[DFT-r2SCAN] KLiS2O7 (No. 5): crystal density = 2.56 g/cm3, decomposition energy ΔEd (compound minus competing phases) = 43 meV/atom, cohesive energy Ec = 4.29 eV/atom
[DFT-r2SCAN] NaCd2 (I4/mmm): crystal density = 5.92 g/cm3, D(EF) = 0.35 per eV per atom
[rev-vdW-DF2] CsInTiCl6 (No. 216): crystal density = 2.73 g/cm3, decomposition energy ΔEd (compound minus competing phases) = 102 meV/atom
[DFT-HSE06] FeS (No. 129): crystal density = 3.27 g/cm3; vs measured: FeS (phase not stated): density 4.76 g/cm³
[DFT-r2SCAN] HoMn3N3 (Cm): crystal density = 7.12 g/cm3, decomposition energy ΔEd (compound minus competing phases) = 128 meV/atom, D(EF) = 0.17 per eV per atom
[DFT-PBEsol] ordered Ga0.25Sc0.25In0.5N (No. 160): crystal density = 7.267 g/cm3, mean nearest-neighbor separation = 2.236 Å, unit cell dimension a = 3.198 Å, length of lattice vector c = 30.99 Å, average Ga-site bond length (6 nearest neighbors) = 2.183 Å
[DFT-r2SCAN] LaScO3 (No. 161): crystal density = 5.77 g/cm3, decomposition energy ΔEd (compound minus competing phases) = 21 meV/atom, cohesive energy Ec = 7.11 eV/atom; vs measured: LaScO3 (perovskite, Pnma): density 5.786 g/cm³ (from unit-cell volume)
[DFT-r2SCAN] LiPt2Zn (No. 139): crystal density = 14.38 g/cm3, decomposition energy ΔEd (compound minus competing phases) = 8 meV/atom, cohesive energy Ec = 4.24 eV/atom, D(EF) = 0.28 per eV per atom